Computed values

Crystal, Space group, Case, Method, Remark, Result
Ca2Ru2O7, Fd-3m, -, r2SCAN, -, rms vibrational amplitude of calcium along a single axis at T = 298 K 0.090 Å; rms vibrational amplitude of ruthenium along a single axis at T = 298 K 0.054 Å; rms vibrational amplitude of oxygen along a single axis at T = 298 K 0.079 Å
Fm-3m LaH2(110) on C2/c Nb2O5(100), -, -, r2SCAN+rVV10, this method failed a lab check: work of separation, work per unit area to separate the interface into two free surfaces 1.37 J/m^2
LaNiOs, Imma, -, r2SCAN, -, "plasma frequency 3.98 eV; Fermi velocity v_F (rms) 4.08 ×10⁵ m/s; ρ_0λ product 13.5 ×10⁻¹⁶ Ω m²; ħω_p,min 2.97 eV; largest principal plasma frequency 5.45 eV; resistivity scaling figure of merit ρλ for the best axis 7.79 ×10⁻¹⁶ Ω m²"
Zr3Zn2Ga, Cmmm, -, r2SCAN, -, orbital-resolved DOS at E_F for Zr 4d (eV⁻¹ per Zr atom) 1.00; orbital-resolved DOS at E_F for Zn 3d (eV⁻¹ per Zn atom) 0.010; orbital-resolved DOS at E_F for Ga 4s (eV⁻¹ per Ga atom) 0.012; orbital-resolved DOS at E_F for Ga 4p (eV⁻¹ per Ga atom) 0.26
Au3Sn2Bi2, C2/m, -, r2SCAN+rVV10, -, 6s orbital population per Bi atom (occupied states) 1.9; centroid of the occupied Bi 6s PDOS (E_F = 0) -11.01 eV; 6p orbital population per Bi atom (occupied states) 3.2; centroid of the occupied Bi 6p PDOS (E_F = 0) -3.02 eV
HgCd4S5, R3m, -, r2SCAN+rVV10, -, B/G 4.08; compressional wave velocity 3.95 km s⁻¹; shear-wave speed c_s 1.70 km s⁻¹; average sound speed v_avg 1.92 km s⁻¹; Debye temperature 195 K; amorphous limit of the lattice thermal conductivity 0.48 W/(m K)
ZrTi2B6, R-3m, -, PBEsol, -, lowest zone-center optical phonon frequency (negative if imaginary) 292.7 cm-1
Ba2LaGaTe5, Cmc21, -, r2SCAN+rVV10, -, modulus of the gallium nuclear quadrupole coupling e²Qq/h 17.1 MHz; frequency of the uppermost Ga NQR line 8.55 MHz
Rb2Ba2BiSb, P-4m2, -, PBEsol, -, average electron effective mass 0.20 m0
BaCu2Bi2, P4/nmm, -, r2SCAN+rVV10, -, average interband dielectric loss factor ε″ over the 800–2500 nm band 18
SnGe5Se3Te3, Cm, -, PBEsol, -, median optical transition energy 1.602 eV
BaSr2Cu2, P4/mbm, -, r2SCAN, -, modulus of the strontium nuclear quadrupole coupling e²Qq/h 33.6 MHz; frequency of the uppermost Sr NQR line 5.59 MHz; Cu-site V_zz -2.12 ×10²¹ V/m²; (V_xx − V_yy)/V_zz at the Cu site 0.25; modulus of the copper nuclear quadrupole coupling e²Qq/h 11.3 MHz; frequency of the uppermost Cu NQR line 5.70 MHz
LiTiRhPb, F-43m, +1% strain applied along the [001] axis, AM05, -, lowest zone-center optical phonon frequency (negative if imaginary) 159.8 cm-1; average electronic part of the relative permittivity 22.75; isotropically averaged refractive index n(λ → ∞) 4.770
BaLaCuSe2S, Cmcm, -, r2SCAN+SOC, -, "intrinsic a-axis conductivity normalised by the relaxation time τ at 900 K 0.0021 ×10¹⁸ per Ω m s; undoped conductivity σ along lattice vector b divided by scattering time τ at 900 K 0.0013 ×10¹⁸ per Ω m s; conductivity-to-relaxation-time ratio (undoped, c direction, 900 K) 0.00079 ×10¹⁸ per Ω m s"
LiSrRhF6, P312, -, AM05, doubtful, average electron effective mass 5.50 m0
Rb2Pu2Br7, Cmmm, -, r2SCAN+U, -, orbital-resolved DOS at E_F for Pu 6d (eV⁻¹ per Pu atom) 0.039; orbital-resolved DOS at E_F for Pu 5f (eV⁻¹ per Pu atom) 4.23; orbital-resolved DOS at E_F for Br 4p (eV⁻¹ per Br atom) 0.031
Hf4Se, I-42d, -, r2SCAN, -, density of states at the Fermi energy including spin-orbit interaction 0.27 per eV per atom
a-Ge50Te19Se31, -, -, r2SCAN+rVV10, a learned potential made the glass; this method failed its lab check; its conductivities tend to be low, "thermal conductivity (Allen-Feldman, 100 K) 0.172 W/(m K); thermal conductivity (Allen-Feldman, 150 K) 0.183 W/(m K); thermal conductivity (Allen-Feldman, 200 K) 0.187 W/(m K); thermal conductivity (Allen-Feldman, 250 K) 0.190 W/(m K); thermal conductivity (Allen-Feldman, 400 K) 0.192 W/(m K); thermal conductivity (Allen-Feldman, 500 K) 0.193 W/(m K)"
Cs2Te3, Cmc21, "N on Te's site, site 4a at 0 0.28 0.65", r2SCAN+rVV10 with HSE06 band edges, -, unpaired-spin count for q = +3 0.00; unpaired-spin count for q = +2 1; unpaired-spin count for q = +1 0.00; unpaired-spin count for q = 0 1
Al2Ge2O7, C2/c, "V_{Ge} center, growth conditions most conducive to defect formation", r2SCAN with HSE06 band edges, further charges may be stable, E_form (E_F at midgap) 7.24 eV
CaYPd2, P4/mmm, -, r2SCAN, -, average Bader volume of Ca 14.1 Å³; average Bader volume of Y 15.1 Å³; average Bader volume of Pd 28.8 Å³
CdSc2InN, P4/mmm, -, MACE-MPA-0 (machine-learned potential), without LO-TO splitting, top zone-centre optical mode 311 cm-1
BaTaBiO6, P312, -, PBEsol, -, atomic volume 16 Å^3/atom
ZnMoN2, P6_3mc, -, r2SCAN, -, E above hull 8 meV per atom; E_coh per atom 4.60 eV/atom; density ρ 7.49 g/cm3
AlNb0.25Ta0.75O4, C2/m, random substitutional alloy, HSE06, -, computed band gap with SOC 5.41 eV; computed minimum direct energy gap 5.75 eV; computed bandgap bowing coefficient b 1.07 eV
La3YbCu2O8, P4mm, -, r2SCAN+U, -, computed minimum direct energy gap 0.83 eV
CuCr4TiSe8, F-43m, -, HSE06, -, computed electronic band gap 0.8 eV
CaPdBi3, Amm2, -, r2SCAN+rVV10, -, orbital-resolved DOS at E_F for Ca 3d (eV⁻¹ per Ca atom) 0.20; orbital-resolved DOS at E_F for Pd 4d (eV⁻¹ per Pd atom) 0.24; orbital-resolved DOS at E_F for Bi 6s (eV⁻¹ per Bi atom) 0.030; orbital-resolved DOS at E_F for Bi 6p (eV⁻¹ per Bi atom) 0.47
Sr3Al2N4, C2/c, -, r2SCAN, -, electronic part of the relative permittivity (ε_el) 5.19; ε_0 − ε_∞ 12.1; optical refractive index 2.28; birefringence 0.054; sub-bandgap reflectance 0.152; electronic polarizability α_e 19.1 Å³ per formula unit
amorphous Ga26Sb20Te54, -, -, r2SCAN with HSE06's shift, a learned potential made the glass, n (λ = 1550 nm) 3.906
Cs3TlMn2Br8, P-3m1, -, r2SCAN+U+rVV10 shifted to the HSE06 gap, -, n_∞ 1.78; electronic part of the relative permittivity (ε_el) 3.16; 589 nm refractive index 1.82; long-wavelength Δn 0.063; refractive-index anisotropy at 589 nm 0.069; V-number 24
RaGaH5, P2_1, -, r2SCAN, -, effective mass of electrons along the crystallographic c axis 0.36 m0; electron effective mass along b 0.98 m0; conduction-band effective mass along the bc-plane normal 1.7 m0